Compound; Space group; Functional; Result
Al7Ir2Mg3; C2/c; r2SCAN; "average Bader volume of Mg 6.6 Å^3; average Bader volume of Ir 42.5 Å^3; average Bader volume of Al 15.7 Å^3"
Bi2Se6Tl3Y; C2/m; r²SCAN+rVV10; "average Bader volume of Tl 30.5 Å^3; average Bader volume of Y 15.6 Å^3; average Bader volume of Bi 23.7 Å^3; average Bader volume of Se 32.7 Å^3"
Au3Ba2In4Rh; P-4m2; r2SCAN; "average Bader volume of Ba 27.1 Å^3; average Bader volume of Rh 24.7 Å^3; average Bader volume of Au 29.3 Å^3; average Bader volume of In 22.5 Å^3"
AuGa4Se7; Pmn21; r²SCAN+rVV10; "average Bader volume of Au 32.1 Å^3; average Bader volume of Ga 14.7 Å^3; average Bader volume of Se 32.0 Å^3"
N6Na3Np2V; C2/m; r2SCAN; "average Bader volume of Na 8.5 Å^3; average Bader volume of Np 15.2 Å^3; average Bader volume of V 8.7 Å^3; average Bader volume of N 15.5 Å^3"
Cu3LaPd2; Cmmm; r2SCAN; "average Bader volume of La 21.0 Å^3; average Bader volume of Pd 19.2 Å^3; average Bader volume of Cu 13.3 Å^3"
SrYIO6; P-31c; r2SCAN; "average Bader volume of Sr 18.0 Å^3; average Bader volume of Y 13.1 Å^3; average Bader volume of I 8.4 Å^3; average Bader volume of O 16.4 Å^3"
BaBiFO2; P21/m; r2SCAN; "average Bader volume of Ba 25.6 Å^3; average Bader volume of Bi 28.0 Å^3; average Bader volume of O 17.2 Å^3; average Bader volume of F 19.1 Å^3"
AsBa2GaGe; Pmmn; r²SCAN+rVV10; "average Bader volume of Ba 29.1 Å^3; average Bader volume of Ga 22.3 Å^3; average Bader volume of Ge 35.8 Å^3; average Bader volume of As 39.9 Å^3"
AuO3Y; P21/m; r2SCAN; "average Bader volume of Y 12.0 Å^3; average Bader volume of Au 16.9 Å^3; average Bader volume of O 11.7 Å^3"
Ge2Pd7Y; I4/mmm; r2SCAN; "average Bader volume of Y 13.2 Å^3; average Bader volume of Pd 18.3 Å^3; average Bader volume of Ge 13.0 Å^3"
GeLi4O4; Cmcm; r2SCAN; "average Bader volume of Li 3.0 Å^3; average Bader volume of Ge 7.9 Å^3; average Bader volume of O 16.4 Å^3"
Br5CdLiTl2; Cmc21; r²SCAN+rVV10; "average Bader volume of Li 3.8 Å^3; average Bader volume of Tl 30.7 Å^3; average Bader volume of Cd 17.4 Å^3; average Bader volume of Br 36.6 Å^3"
BeNa6O4; P63mc; r2SCAN; "average Bader volume of Na 8.5 Å^3; average Bader volume of Be 1.5 Å^3; average Bader volume of O 18.7 Å^3"
CdCs2F6Sn; P4/mmm; r2SCAN; "average Bader volume of Cs 33.9 Å^3; average Bader volume of Cd 14.4 Å^3; average Bader volume of Sn 18.2 Å^3; average Bader volume of F 15.9 Å^3"
La6Zn5Ge; Cmmm; r2SCAN; "average Bader volume of La 25.3 Å^3; average Bader volume of Zn 26.9 Å^3; average Bader volume of Ge 31.6 Å^3"